Compound; Symmetry; Method; Result
K3Tl3NiF8; R-3m; r2SCAN+U; "me* in the ab plane 0.86 m0; c-axis electron effective mass 5.5 m0"
I6 Sc1 Th1; #162; r2SCAN+rVV10; "me* in the ab plane 9.7 m0; c-axis electron effective mass 0.66 m0"
KC4O2F2; P2/c; r²SCAN; "effective mass of electrons at an angle of 2° to the crystallographic c axis 0.96 m0; effective electron mass at 2° to the a* axis 1.2 m0"
BiSbO3; C2/c; r²SCAN; "electron m* at 12° relative to [10−1] 0.61 m0; conduction-band effective mass along b 1.7 m0; electron m* at 11° relative to [101] 1.9 m0"